Crystal & Space group & Functional & Result \\
\hline
V3N2 & R-3c & DFT (r2SCAN) & G 137 GPa; E 357 GPa \\
Ti15CrGa8 & P-6m2 & DFT (r2SCAN) & G 74 GPa; E 183 GPa \\
Sr3Ni2O6 & I4/mmm & r2SCAN+U & G 61.6 GPa; E 157 GPa; ν 0.27; mass per unit volume 5.43 g/cc; bulk modulus B 114 GPa; universal elastic anisotropy index 0.11 \\
Ce4ThO10 & I4/m & DFT (r2SCAN) & G 79.7 GPa; E 210 GPa; ν 0.32; mass per unit volume 7.72 g/cc; bulk modulus B 192 GPa; universal elastic anisotropy index 0.81 \\